Computed values

When CdZn4SSe4 [#160] is calculated with PET-OMat-S (machine-learned potential), the elastic constant C44 is 21.18 GPa, the Poisson's ratio (Hill average) is 0.305, the longitudinal speed of sound in a polycrystal is 4.170 km/s, the transverse speed of sound in a polycrystal is 2.209 km/s and the elastic Debye temperature is 254.5 K.